Simulation summary

Q: What does DFT (r2SCAN) give for LaNb2Ru2 intermetallic (I4/mmm, no. 139)?
A: The ε′(633 nm) is 5.6 and the imaginary part of the dielectric function at 633 nm is 24.

Task: estimate the r²SCAN+rVV10 result for Ibam silicon disulfide (010) on top of Cmc21 strontium bismuth tantalate (100).
Answer: work of separation per unit area 0.304 J m-2, shortest interatomic distance across the interface 3.10 Å and potential step due to the interface dipole -0.754 eV

Q: What does r²SCAN with the coupling to phonons give for TaSiAs (P4/nmm)?
A: The electronic heat capacity coefficient γ_el (r2SCAN functional) is 2.08 mJ/(mol K²).

Task: estimate the DFT (r2SCAN) result for Na4PbGe2S6 (C2, no. 5).
Answer: phonon cutoff frequency 414 cm^-1, highest zone-center longitudinal optical phonon frequency 414 cm^-1, average phonon frequency 177 cm^-1, Θ_D from the first moment of the phonon DOS 340 K, largest gap in the phonon spectrum 58 cm^-1 and ZPVE 32.9 meV/atom